ZrNi6Al in P4/mmm, No. 123
functional: r2SCAN meta-GGA
remark: metallic, and in good metals electrons carry most of the heat
electronic thermal conductivity from the Wiedemann–Franz law at 300 K: 41 W/mK
bulk-to-shear modulus ratio: 2.19
P-wave velocity V_P: 6.17 km/s
shear-wave speed c_s: 3.29 km/s
mean acoustic wave velocity: 3.67 km/s
θ_Debye: 479 K
minimal lattice thermal conductivity (k_min): 1.4 W/mK

ZrSiSe in P4/nmm, No. 129
functional: r2SCAN meta-GGA
remark: metallic, and in good metals electrons carry most of the heat
electronic thermal conductivity from the Wiedemann–Franz law at 300 K: 34 W/mK
bulk-to-shear modulus ratio: 1.30
P-wave velocity V_P: 5.06 km/s
shear-wave speed c_s: 3.12 km/s
mean acoustic wave velocity: 3.44 km/s
θ_Debye: 385 K
minimal lattice thermal conductivity (k_min): 0.89 W/mK